Computed values

hybrid DFT (HSE06) predicts that hexagonal terbium hydroxide has an electronic permittivity of 3.03, a refractive index of 1.74, a birefringence of 0.050, a reflectance below the gap of 0.073 and an electronic polarisability of 5.85 Å³ per formula unit.

hybrid DFT (HSE06) gives tetragonal BaFS2Y [P4/mmm] an electronic permittivity of 4.39, a refractive index of 2.09, a birefringence of 0.231, a reflectance below the gap of 0.125 and an electronic polarisability of 15.5 Å³ per formula unit.

hybrid DFT (HSE06) predicts that CaCr2O7 [P21] has an electronic permittivity of 2.80, a refractive index of 1.67, a birefringence of 0.132, a reflectance below the gap of 0.064 and an electronic polarisability of 15.3 Å³ per formula unit.